Computed values

Formula; Symmetry; Functional; Result
IrNiSc2; P4/mmm; r²SCAN; "Sc 3d projected DOS at the Fermi level (states/eV per Sc atom) 0.34; Ni 3d projected DOS at the Fermi level (states/eV per Ni atom) 0.50; Ir 5d projected DOS at the Fermi level (states/eV per Ir atom) 0.19"
In9Ir4Mg11; Cmmm; r²SCAN; "Ir 5d projected DOS at the Fermi level (states/eV per Ir atom) 0.42; In 5s projected DOS at the Fermi level (states/eV per In atom) 0.083; In 5p projected DOS at the Fermi level (states/eV per In atom) 0.42"
BiSc4Te3; Cmmm; r²SCAN+rVV10; "Bi 6s projected DOS at the Fermi level (states/eV per Bi atom) 0.004; Bi 6p projected DOS at the Fermi level (states/eV per Bi atom) 0.093; Sc 3d projected DOS at the Fermi level (states/eV per Sc atom) 1.12; Te 5s projected DOS at the Fermi level (states/eV per Te atom) 0.006; Te 5p projected DOS at the Fermi level (states/eV per Te atom) 0.059"
AuBi; Fm-3m; r²SCAN+rVV10; "Au 5d projected DOS at the Fermi level (states/eV per Au atom) 0.11; Bi 6s projected DOS at the Fermi level (states/eV per Bi atom) 0.018; Bi 6p projected DOS at the Fermi level (states/eV per Bi atom) 0.68"
Ag2Nb3; I4/mmm; r²SCAN; "Nb 4d projected DOS at the Fermi level (states/eV per Nb atom) 0.86; Ag 4d projected DOS at the Fermi level (states/eV per Ag atom) 0.065"
SSe3Sn3; P2_1/m; r²SCAN+rVV10; "Sn 5s projected DOS at the Fermi level (states/eV per Sn atom) 0.014; Sn 5p projected DOS at the Fermi level (states/eV per Sn atom) 0.006; Se 4p projected DOS at the Fermi level (states/eV per Se atom) 0.025; S 3p projected DOS at the Fermi level (states/eV per S atom) 0.003"
Al3Ca2Zn5; Ibam; r²SCAN; "Ca 3d projected DOS at the Fermi level (states/eV per Ca atom) 0.44; Zn 3d projected DOS at the Fermi level (states/eV per Zn atom) 0.011; Al 3p projected DOS at the Fermi level (states/eV per Al atom) 0.52"
Al4NiSc; Pmma; r²SCAN; "Sc 3d projected DOS at the Fermi level (states/eV per Sc atom) 1.34; Ni 3d projected DOS at the Fermi level (states/eV per Ni atom) 0.49; Al 3p projected DOS at the Fermi level (states/eV per Al atom) 0.24"
GdCo2Si2; I4/mmm; r²SCAN; "Gd 5d projected DOS at the Fermi level (states/eV per Gd atom) 0.48; Gd 4f projected DOS at the Fermi level (states/eV per Gd atom) 0.023; Co 3d projected DOS at the Fermi level (states/eV per Co atom) 0.53; Si 3p projected DOS at the Fermi level (states/eV per Si atom) 0.15"
Co3CuMg2; R-3m; r²SCAN; "Co 3d projected DOS at the Fermi level (states/eV per Co atom) 0.89; Cu 3d projected DOS at the Fermi level (states/eV per Cu atom) 0.19"
BaInGa2Sn; Imm2; r²SCAN; "Ba 5d projected DOS at the Fermi level (states/eV per Ba atom) 0.18; In 5s projected DOS at the Fermi level (states/eV per In atom) 0.080; In 5p projected DOS at the Fermi level (states/eV per In atom) 0.18; Ga 4s projected DOS at the Fermi level (states/eV per Ga atom) 0.066; Ga 4p projected DOS at the Fermi level (states/eV per Ga atom) 0.18; Sn 5s projected DOS at the Fermi level (states/eV per Sn atom) 0.019"
ScZrSe2; Imm2; r²SCAN; "Sc 3d projected DOS at the Fermi level (states/eV per Sc atom) 0.59; Zr 4d projected DOS at the Fermi level (states/eV per Zr atom) 0.57; Se 4p projected DOS at the Fermi level (states/eV per Se atom) 0.036"
AgCuTi; P4/nmm; r²SCAN; "Ti 3d projected DOS at the Fermi level (states/eV per Ti atom) 0.38; Cu 3d projected DOS at the Fermi level (states/eV per Cu atom) 0.038; Ag 4d projected DOS at the Fermi level (states/eV per Ag atom) 0.033"
CuGaNiPd; F-43m; r²SCAN; "Ni 3d projected DOS at the Fermi level (states/eV per Ni atom) 0.84; Pd 4d projected DOS at the Fermi level (states/eV per Pd atom) 0.32; Cu 3d projected DOS at the Fermi level (states/eV per Cu atom) 0.12; Ga 4s projected DOS at the Fermi level (states/eV per Ga atom) 0.053; Ga 4p projected DOS at the Fermi level (states/eV per Ga atom) 0.46"
CrGe2In3La3; P-62m; r²SCAN; Ge 4p projected DOS at the Fermi level (states/eV per Ge atom) 0.099
Ru2ScTa; P4/mmm; r²SCAN; "Sc 3d projected DOS at the Fermi level (states/eV per Sc atom) 0.12; Ta 5d projected DOS at the Fermi level (states/eV per Ta atom) 0.18; Ru 4d projected DOS at the Fermi level (states/eV per Ru atom) 0.12"